Computed values

Q: What does vdW-DF3-opt2 give for tetragonal In₄SbPBi₂ (No. 82)?
A: The unit-cell volume (16 atoms) is 547.2 Å³ and the volume per atom is 34.20 Å³.

Task: estimate the SevenNet-l3i5 (machine-learned potential) result for monoclinic Ba₂BiPbO₆ (No. 12).
Answer: unit cell volume 337.5 Å³, number of formula units Z 2 and volume per atom 16.87 Å³

Task: estimate the PET-MAD-S 1.6 (machine-learned potential) result for orthorhombic Pt₁₀CdIn (No. 65).
Answer: cell volume V 381.5 Å³ and number of atoms in the cell 24

Task: estimate the DFT (PBEsol) result for rhombohedral Ga₃Sb₂ (No. 166).
Answer: unit-cell volume (hexagonal axes, 15 atoms) 335.5 Å³

Task: estimate the vdW-DF-cx result for tetragonal NdB₄ (No. 127).
Answer: unit-cell volume 214.0 Å³ and number of atoms in the cell 20

Task: estimate the DFT (r2SCAN) result for orthorhombic La₂YRh (No. 63).
Answer: unit cell volume (Z = 4) 480.6 Å³

Task: estimate the PET-OMat-S (machine-learned potential) result for tetragonal Ta₂NbC₃ (No. 139).
Answer: unit cell volume 135.6 Å³ and number of formula units Z 2

Q: What does DFT (r2SCAN) give for monoclinic CaLaCrTiO₆ (No. 7)?
A: The cell volume (Z = 2) is 229.4 Å³ and the volume per atom is 11.47 Å³.

Q: What does SCAN+rVV10 give for In2SeCl4 (I4/mmm)?
A: The cell volume V is 420.5 Å³, the number of formula units Z is 2 and the volume per atom is 30.03 Å³.

Q: What does PBE+U give for Na3Li2NiO4 (Pmn21)?
A: The volume of the unit cell is 245.4 Å³ and the number of formula units Z is 2.

Q: What does DFT (r2SCAN) give for orthorhombic Dy₃Co₂In₂ (No. 65)?
A: The cell volume V is 313.6 Å³ and the number of formula units Z is 2.

Task: estimate the optB86b-vdW result for CeIn3 (Pm-3m).
Answer: conventional cell volume (4 atoms) 101.8 Å³ and volume per atom 25.44 Å³